{"formula": "SnGeSe2", "sg": "R-3m, no. 166", "xc": "MACE-MPA-0 (machine-learned potential)", "volume of the unit cell (hexagonal axes) [Å³]": 300.3, "number of atoms in the cell": 12}
{"formula": "NaPF4", "sg": "Cmcm, no. 63", "xc": "r²SCAN", "cell volume V (24 atoms) [Å³]": 363.0, "volume per atom [Å³]": 15.13}
{"formula": "GdTa3O9", "sg": "C2/c, no. 15", "xc": "r2SCAN+rVV10", "cell volume V (Z = 4) [Å³]": 1048, "volume per atom [Å³]": 20.16}
{"formula": "Ba2Zr3O8", "sg": "C2/m, no. 12", "xc": "r²SCAN", "cell volume [Å³]": 433.4, "number of atoms in the cell": 26}
{"formula": "Pd7Al", "sg": "P-1, no. 2", "xc": "r²SCAN", "volume of the unit cell (8 atoms) [Å³]": 117.6, "volume per atom [Å³]": 14.70}
{"formula": "InGaSbN", "sg": "P4/nmm", "xc": "r2SCAN+SOC", "cell volume V (8 atoms) [Å³]": 161.7}
{"formula": "ZrTiTe4", "sg": "P2/m", "xc": "r2SCAN+rVV10", "conventional cell volume [Å³]": 174.7, "number of formula units Z": 1}
{"formula": "Y4Zn3Ga", "sg": "Pmm2", "xc": "r²SCAN", "cell volume V [Å³]": 188.2, "number of atoms in the cell": 8, "volume per atom [Å³]": 23.52}
{"formula": "chalcopyrite magnesium silicon nitride", "sg": "I-42d, no. 122", "xc": "MACE-MPA-0 (machine-learned potential)", "unit cell volume [Å³]": 173.1, "number of atoms in the cell": 16}
{"formula": "RuCoIrPtSi8", "sg": "Pmm2, no. 25", "xc": "GGA-PBE", "unit cell volume (Z = 1) [Å³]": 179.2}
{"formula": "BaVO2H", "sg": "P4/mmm", "xc": "r²SCAN", "unit cell volume (5 atoms) [Å³]": 62.47, "volume per atom [Å³]": 12.49}
{"formula": "Cd3Zn4O7", "sg": "R3m, no. 160", "xc": "GGA-PBEsol", "unit cell volume (hexagonal axes, 42 atoms) [Å³]": 565.6}
{"formula": "BSnN2Cl", "sg": "I-4m2, no. 119", "xc": "PET-MAD-S 1.6 (machine-learned potential)", "cell volume [Å³]": 134.4, "number of formula units Z": 2, "volume per atom [Å³]": 13.44}
{"formula": "Tl2BaPuCl8", "sg": "P2/m", "xc": "r2SCAN+rVV10", "unit cell volume (12 atoms) [Å³]": 358.4}
{"formula": "LaInS2", "sg": "Amm2", "xc": "LDA", "unit cell volume [Å³]": 178.6, "number of formula units Z": 2}
{"formula": "Fr4Ag3AuS4", "sg": "C2/m, no. 12", "xc": "GGA-PBEsol", "unit cell volume [Å³]": 823.2, "number of formula units Z": 2, "volume per atom [Å³]": 34.30}
{"formula": "AuInSe2", "sg": "P-421m, no. 113", "xc": "r2SCAN+rVV10", "unit cell volume (8 atoms) [Å³]": 214.6}
{"formula": "SrLi4CTe", "sg": "R3m, no. 160", "xc": "GGA-PBE", "cell volume V (hexagonal axes, 21 atoms) [Å³]": 381.0}
{"formula": "Pd5Ag2Te", "sg": "I4mm, no. 107", "xc": "r²SCAN", "unit-cell volume (Z = 2) [Å³]": 265.1}
{"formula": "In2AsSb", "sg": "Pmn21, no. 31", "xc": "PET-MAD-S 1.6 (machine-learned potential)", "conventional cell volume [Å³]": 252.0, "number of formula units Z": 2}
{"formula": "Ti2Pd2AlSb", "sg": "I-42d", "xc": "MACE-MPA-0 (machine-learned potential)", "volume of the conventional unit cell [Å³]": 452.6, "number of atoms in the cell": 24}
{"formula": "YZrMn4Ge4", "sg": "P4/mmm, no. 123", "xc": "r²SCAN", "volume of the unit cell [Å³]": 172.2, "number of formula units Z": 1}
{"formula": "yttrium oxyselenide", "sg": "I4/mmm, no. 139", "xc": "mBEEF", "cell volume V [Å³]": 177.8, "number of atoms in the cell": 10}
{"formula": "GaAl2P2As", "sg": "I-4m2, no. 119", "xc": "GFN1-xTB (tight binding)", "unit cell volume [Å³]": 261.5, "number of atoms in the cell": 12}